Crystal	Symmetry	Method	Remark	Energy of dissociatively adsorbed H2O with adjacent fragments, using the r²SCAN functional [eV]
CuAl2-type dimanganese boride (110)	-	DFT (r2SCAN)	on the second side of (110), next to Mn	-1.99
Au2C2Ti3 (0001)	R-3m	DFT (r2SCAN)	on (0001), O next to Au, H to Au and Ti	1.05